Computed values

With DFT-r2SCAN, we obtain for hexagonal TlLuF₆ in P6̄, hexagonal a density of 7.97 g/cm³, an energy above competing phases of 14 meV/atom and a cohesive energy of 4.65 eV/atom.

Calculations on Ba2NiRhO6 in Fm-3m with r²SCAN+U yield a density of 6.84 g/cm³ and an energy above competing phases of 17 meV/atom.

Calculations on orthorhombic Ba₃SbI₃ in Pmma, orthorhombic with r²SCAN+rVV10 yield a density of 4.45 g/cm³ and a cohesive energy of 3.78 eV/atom.

Calculations on CsYAu4 in P6/mmm with DFT-r2SCAN yield a density of 9.91 g/cm³, a cohesive energy of 3.68 eV/atom and a states at Fermi level of 0.26 per eV per atom.

With DFT-PBE, we obtain for double perovskite LiBa₂ReO₆ a density of 6.82 g/cm³, an energy above competing phases of -72 meV/atom and a cohesive energy of 5.57 eV/atom.

Calculations on orthorhombic NaLi₂Cl₃ in Cmc2₁, orthorhombic with DFT-r2SCAN yield a density of 1.74 g/cm³, an energy above competing phases of 33 meV/atom and a cohesive energy of 3.40 eV/atom.

Calculations on trigonal AuSbTe in P3m1, trigonal with r²SCAN+D4 yield a density of 9.76 g/cm³, an energy above competing phases of 42 meV/atom and a states at Fermi level of 0.38 per eV per atom.

Calculations on orthorhombic Cs₂BaCl₄ in Pnma, orthorhombic with r²SCAN+rVV10 yield a density of 3.41 g/cm³, an energy above competing phases of 90 meV/atom and a cohesive energy of 3.84 eV/atom. Experimentally, Cs2BaCl4 (I-43d) has a density of 3.75 g/cm³ (Eu-doped).

With DFT-PBEsol, we obtain for monoclinic Na₂CdO₂ in C2/c, monoclinic a density of 4.22 g/cm³.

Calculations on monoclinic Cu₂CdO₂ in C2/c, monoclinic with DFT-r2SCAN yield a density of 6.84 g/cm³, an energy above competing phases of 88 meV/atom and a cohesive energy of 3.63 eV/atom.

With DFT-PBEsol, we obtain for La4Pt3 in I-43d a density of 10.36 g/cm³ and a states at Fermi level of 1.10 per eV per atom.

Calculations on hexagonal Rb₃FeS₃ in P6̄2m, hexagonal with DFT-PBE yield a density of 2.88 g/cm³, an energy above competing phases of 77 meV/atom, a cohesive energy of 3.20 eV/atom and a states at Fermi level of 0.92 per eV per atom.

Calculations on trigonal La₂SnCl₂ in P3̄m1, trigonal with DFT-PBE yield a density of 4.96 g/cm³, an energy above competing phases of 33 meV/atom and a cohesive energy of 4.55 eV/atom.

Calculations on trigonal CrN in P3̄m1, trigonal with DFT-r2SCAN yield a density of 5.37 g/cm³, an energy above competing phases of 320 meV/atom, a cohesive energy of 4.68 eV/atom and a states at Fermi level of 0.27 per eV per atom. In experiments on CrN (cubic, Fm-3m), the density is 6.14 g/cm³ (theoretical). In experiments on CrN (rock-salt, Fm-3m), the cohesive energy is 5.15 eV per atom.

Calculations on tetragonal Sr₂GaNbO₆ in I4/m, tetragonal with DFT-r2SCAN yield a density of 5.88 g/cm³, an energy above competing phases of -28 meV/atom and a cohesive energy of 5.97 eV/atom.

With r²SCAN+D4, we obtain for monoclinic As₄S₇ in P2₁, monoclinic a density of 2.66 g/cm³ and an energy above competing phases of 169 meV/atom.